GGA-PBEsol gives InScN2 (Cm) a unit cell volume of 285.4 Å³ and a number of formula units Z of 6.